DFT results

Calculations on Rb₄ZnCdPbSn (Cm, monoclinic) with r²SCAN yield an atomic volume of 41.3 Å3/atom.

Calculations on amorphous 43.9Nb₂O₅–56.1SiO₂ (mol%) with r2SCAN+rVV10 (remark: a learned potential made the glass) yield a dens. of 3.351 g cm⁻³, an elastic modulus of 49.778 GPa, an average cation coordination number of 4.831, a mean bond length ⟨d⟩ of 1.833 Å and a formation energy of -2.853 eV per atom.